Computed values

compound; symmetry; functional; conduction-band discontinuity ΔE_C with respect to GaAs (HSE06 hybrid functional) [eV]; HSE06 valence band offset (hole barrier) from GaAs [eV]; HSE06 barrier min(Φ_e, Φ_h) for injection from GaAs at the most stable surface [eV]
HfZr₃O₈(112) surface; P-1, no. 2; band alignment (HSE06, as a correction to r2SCAN); 1.37; 2.56; 1.37